At the r2SCAN level, orthorhombic V₂WCr₂ in Cmcm shows a closest V–Cr contact distance of 2.52 Å and a closest W–Cr contact distance of 2.57 Å. According to r2SCAN+rVV10, orthorhombic CsTlPdCl₄ in Pmmm has a closest Pd–Cl contact distance of 2.32 Å, a closest Tl–Cl contact distance of 3.28 Å and a closest Cs–Cl contact distance of 3.47 Å.